Simulation summary

r²SCAN shifted to the HSE06 gap gives SrSn4(PO4)6 [R-3] a refractive index at 589 nm (across c) of 1.64 and a refractive index at 589 nm (along c) of 1.65.
r²SCAN+U predicts that monoclinic Ni₃Mn₃Te₂O₁₆ [Cm, monoclinic] has an energy above hull of 109 meV/atom, a density of 5.42 g/cm³ and a formation energy with spin-orbit coupling of -1.311 eV/atom.
r²SCAN+rVV10 gives USe2Br [Cmcm] a mean Bader basin volume (U) of 19.1 Å³, a mean Bader basin volume (Se) of 28.5 Å³ and a mean Bader basin volume (Br) of 30.5 Å³.
DFT (r2SCAN) predicts that LaYIr [C2/m] has a mean interband ε2 from 800 to 2500 nm of 24.
r²SCAN with HSE06 band edges gives Cu on the In site (Cu_In) in chalcopyrite copper indium sulfide [I4̄2d, tetragonal] a unpaired electrons (charge 0) of 2 and a unpaired electrons (charge -1) of 1.
r²SCAN+rVV10 gives monoclinic Tl₂PaCl₆ [P2₁/c, monoclinic] a formation energy of -1.84 eV/atom.
DFT (r2SCAN) gives tetragonal AlBAs₂ [P4̄m2, tetragonal] (biaxially strained by +1% in the (001) plane, cell otherwise fixed) an energy relative to the unstrained cell of 2.413 meV/atom and a mean in-plane stress, positive in tension of 2.111 GPa.
MACE-MPA-0 (machine-learned potential) predicts that tetragonal ZrCo₂Sb₂ [I4/mmm, tetragonal] (remark: doubtful: it relaxed to a cell whose proportions differ from the given one's by over 8%) has a lowest optical phonon at the zone centre (negative if imaginary) of 82.68 cm⁻¹.
r²SCAN+U+rVV10 gives tetragonal Cs₂CuHgBr₆ [I4/mmm, tetragonal] a field gradient Vzz (Cs) of -0.78 ×10²¹ V/m², a field gradient's asymmetry (Cs) of 0.00, a quadrupole coupling size (Cs) of 0.064 MHz, a highest NQR line (Cs) of 0.014 MHz, a field gradient Vzz (Cu) of -6.95 ×10²¹ V/m² and a field gradient's asymmetry (Cu) of 0.00.
r²SCAN+rVV10 predicts that rhombohedral MgHfN₂ [R3̄m, rhombohedral] has a magnetic moment of 0.00 μB/atom.
r²SCAN shifted to the HSE06 gap predicts that monoclinic LaRuO₄F [C2/m, monoclinic] has a refractive index at long wavelengths of 1.95, an electronic permittivity of 3.81, a refractive index at 589 nm of 2.05, a birefringence at long wavelengths of 0.167, a birefringence at 589 nm of 0.211 and an onset of direct absorption at 1 per μm of 2.54 eV.
DD-RSH-CAM predicts that Bi-site W (W_Bi) in monoclinic YBiO₄ [P2/c, monoclinic] (remark: further charges may be stable) has a transition level above valence band (+1/0) of 3.03 eV and a transition level below conduction band (+1/0) of 0.01 eV.
DFT (r2SCAN) gives monoclinic SrGa₂P₂ [P2₁/c, monoclinic] an electron effective mass of 0.49 m_e.
DFT (r2SCAN) predicts that Hf2Co3CuAl2 [P3m1] has a nearest neighbours (Co–Co) of 2.39 Å, a nearest neighbours (Co–Al) of 2.48 Å, a nearest neighbours (Cu–Al) of 2.50 Å and a nearest neighbours (Hf–Co) of 2.64 Å.
DFT (r2SCAN) predicts that hexagonal Nd₄FeOS₆ [P6₃mc, hexagonal] has an electron density of states mass of 6.0 m_e, an effective density of conduction states at 300 K of 3.7e+20 per cm³, a distance to the next conduction band of its spin of 0.00 eV, a distance to the conduction bottom of the other spin of 1.63 eV, a hole mass of 16 m_e and a hole density of states mass of 9.0 m_e.
r²SCAN+rVV10 gives 1L-BiI₃/1L-In2Se3-down a binding energy of 10.13 meV/Å², a spacing of 3.653 Å and an interface dipole of -0.02 eV.
DFT-PBE gives orthorhombic YMnB₄ [Pbam, orthorhombic] a lattice constant a of 5.905 Å, a lattice constant b of 11.42 Å and a lattice constant c of 3.404 Å.
DFT (r2SCAN) predicts that cubic YScPdAu [F4̄3m, cubic] has a wavelength (dip in reflectance) of 400 nm and a reflectance (dip in reflectance) of 19 %.
DFT (r2SCAN) gives tetragonal Y₂Zn₃Ga₄Al [P4̄m2, tetragonal] a mean Bader basin volume (Y) of 16.8 Å³, a mean Bader basin volume (Zn) of 17.2 Å³, a mean Bader basin volume (Ga) of 21.2 Å³ and a mean Bader basin volume (Al) of 11.0 Å³.
r²SCAN with HSE06 band edges predicts that As on the P site (As_P) in cubic Ga₈As₇P [F4̄3m, cubic] (optimal growth conditions for forming the defect) has a formation energy with Fermi level in mid gap of -0.09 eV.
evGW0 predicts that tetragonal Ba₃InS₄Cl [I4/mcm, tetragonal] (at the r2SCAN+rVV10 geometry) has a theoretical band gap of 4.73 eV.
r²SCAN+U+rVV10 gives monoclinic C₂H₉MnNO₇P₂ [Cc, monoclinic] a magnetic moment of 0.00 μB/atom.
hybrid DFT (HSE06) predicts that orthorhombic CrGeO₄ [Cmmm, orthorhombic] has a theoretical band gap of 1.74 eV.
DFT (r2SCAN) gives langasite-type Sr₃Al₃TaSi₂O₁₄ an electron Frohlich coupling of 5.78 and a mean longitudinal polar phonon of 60 meV.